First-principles data

MgYCo4 (F-43m) / rVV10 / unit cell volume (24 atoms) 349.1 Å³
tetragonal NaCrPO$_{4}$ (I$\bar{4}$) / r²SCAN+U+rVV10 / unit cell volume (14 atoms) 186.5 Å³
monoclinic FeNi$_{3}$As$_{8}$ (P2/m) / r²SCAN / unit cell volume 193.6 Å³ / number of formula units Z 1
AgVS2 (P63/mmc) / r²SCAN / unit cell volume (Z = 2) 140.2 Å³
cubic Pd$_{5}$Ni$_{2}$Cu$_{3}$B$_{2}$ (F$\bar{4}$3m) / GGA-PBE / unit cell volume 1179 Å³ / number of atoms in the cell 96
rhombohedral LiCa$_{2}$AgCl$_{6}$ (R3) / PET-MAD-S 1.6 (machine-learned potential) / unit cell volume (hexagonal axes) 737.3 Å³ / number of atoms in the cell 30 / volume per atom 24.58 Å³
KNa2Pb3Mg3In3Se12 (I222) / r²SCAN / unit cell volume 1213 Å³ / number of formula units Z 2
HfCr3Al2C2 (P3m1) / r²SCAN / unit cell volume 97.65 Å³ / number of formula units Z 1
monoclinic Zn$_{3}$Mo$_{2}$O$_{9}$ (P2$_{1}$/m) / HSEsol / unit cell volume 406.6 Å³ / number of atoms in the cell 28
trigonal CoNiCu (P3m1) / PET-OMat-S (machine-learned potential) / unit cell volume (3 atoms) 33.40 Å³
NaCaAu4 (F-43m) / r²SCAN / unit cell volume 493.4 Å³ / number of formula units Z 4 / volume per atom 20.56 Å³
rhombohedral CdGe$_{6}$Te$_{7}$ (R3) / r²SCAN / unit cell volume (hexagonal axes, 42 atoms) 1185 Å³